First-principles data

monoclinic Ba2UAu2S5 in No. 12 was studied in PBEsol, where its cell volume V (20 atoms) equals 481.0 Å³.
monoclinic Cu2CdSiSe2S2 in No. 5 was studied in HSE06, where its cell volume V (Z = 2) equals 336.2 Å³.
Within r2SCAN, monoclinic Co2Pt5NiSi8 in No. 8 is found to have a cell volume V of 439.5 Å³ and a number of formula units Z of 2.
monoclinic TeSO4 in No. 9 was studied in r²SCAN+rVV10, where its cell volume V (Z = 4) equals 346.6 Å³ and its volume per atom equals 14.44 Å³.
LaZr3Al8 in P3m1 was studied in HSE06, where its cell volume V equals 226.3 Å³ and its number of atoms in the cell equals 12.
monoclinic Ba(SeCN)2 in No. 15 was studied in HSE06, where its cell volume V equals 676.8 Å³ and its number of atoms in the cell equals 28.
Na2MgZrTe4 in P2/m was studied in HISS, where its cell volume V (Z = 1) equals 232.2 Å³.
Within SevenNet-l3i5 (machine-learned potential), hexagonal Lu2S in No. 186 is found to have a cell volume V (Z = 2) of 141.8 Å³.